{"compound": "PdSeICl", "space_group": "P-1", "system": "two-dimensional crystal, 2 layers", "method": "r2SCAN+rVV10", "remark": "doubtful: the cells may differ in a second way, such as a distortion that only some of them made, so their differences needn't come from the stated change", "cleavage energy [J/m²]": 0.3}